| Crystal | Space group | Theory | Magnetic moment [μB/formula unit] |
|---|---|---|---|
| YWC2 | Pnma | DFT (PBEsol) | 0.00 |